Computed values

- tetragonal Sc$_2$Zn$_2$In (P4/mbm): r2SCAN shear modulus 39.3 GPa, Young's modulus 101 GPa, Poisson ratio 0.29, density 5.78 g/cm³, hydrostatic bulk modulus 76.9 GPa, universal anisotropy index 7.1
- La2S3 (Pnma), F on S's site, site 4c at 0.01 0.25 0.39: DD-RSH-CAM transition level above valence band (+1/0) 1.90 eV, transition level below conduction band (+1/0) 0.02 eV